DFT results

## WMo2S5Se in P3m1
GFN1-xTB (tight binding) results
remark: doubtful: it relaxed to a cell whose proportions differ from the given one's by over 8%
unit cell volume (Z = 1): 157.7 Å³
volume per atom: 17.52 Å³

## PbS in I4/mmm
PET-OMAD-S (machine-learned potential) results
unit cell volume: 102.9 Å³
number of atoms in the cell: 4

## Nb2WV3C3 in R3
DFT (r2SCAN) results
conventional cell volume (hexagonal axes, Z = 3): 329.1 Å³
volume per atom: 12.19 Å³

## BaLaNO in R3m
BEEF-vdW results
cell volume (hexagonal axes, Z = 3): 244.3 Å³

## C6H4S4 in P-1
HSE06+D3 results
conventional cell volume: 836.9 Å³
number of formula units Z: 4

## YZnGe in P6_3/mmc
DFT (r2SCAN) results
volume of the conventional unit cell (12 atoms): 241.4 Å³

## CsZnSb in P-6m2
PET-MAD-S 1.6 (machine-learned potential) results
unit-cell volume: 108.9 Å³
number of formula units Z: 1
volume per atom: 36.29 Å³

## MgO in Cmc2_1
DFT (PBEsol) results
unit cell volume (Z = 4): 94.65 Å³